Computed values

[r²SCAN] Ca2Pd6ZnB (R-3m): colour CIELAB (L*) = 81, colour CIELAB (a*) = 1, colour CIELAB (b*) = 4, colour CIELAB (C*) = 4
[r²SCAN] ScPt2Zn (I4/mmm): colour CIELAB (L*) = 77, colour CIELAB (a*) = 3, colour CIELAB (b*) = 2, colour CIELAB (C*) = 4
[r2SCAN+rVV10] La3SiBr3 (I4_132): colour CIELAB (L*) = 51, colour CIELAB (a*) = -2, colour CIELAB (b*) = -5, colour CIELAB (C*) = 6
[r²SCAN] HfRh6Al5 (Cmmm): colour CIELAB (L*) = 72, colour CIELAB (a*) = 1, colour CIELAB (b*) = 3, colour CIELAB (C*) = 3